Simulation summary

Task: estimate the DFT (r2SCAN) result for KPN2 [No. 122].
Answer: formation energy -0.67 eV per atom

Q: What does r2SCAN+rVV10 give for Y2HTe2 [No. 187]?
A: The formation energy is -1.45 eV per atom.